## Ni₃Ti₂ (space group C2/m)
r2SCAN meta-GGA results
cell volume V (Z = 2): 125.2 Å³

## KTiF5 (space group Immm)
DFT (PBEsol) results
cell volume V: 251.9 Å³
number of formula units Z: 2

## Mn3FeRh2 (space group P4/mmm)
r2SCAN meta-GGA results
cell volume V (6 atoms): 83.09 Å³
volume per atom: 13.85 Å³

## Hg₃Se₄Te₂Zn₃ (space group P3m1)
DFT-LDA results
cell volume V: 323.8 Å³
number of formula units Z: 1

## Br₆In₂KLa (space group R3)
PET-OMat-S (machine-learned potential) results
cell volume V (hexagonal axes): 1256 Å³
number of formula units Z: 3

## LaSSeTl (space group R3m)
r2SCAN meta-GGA results
cell volume V (hexagonal axes): 371.1 Å³
number of formula units Z: 3

## Al₃Co₂Fe₄Si₃ (space group Imm2)
r2SCAN meta-GGA results
cell volume V (Z = 2): 254.9 Å³

## AlCuSeTe (space group Cc)
r2SCAN meta-GGA results
cell volume V (Z = 4): 389.1 Å³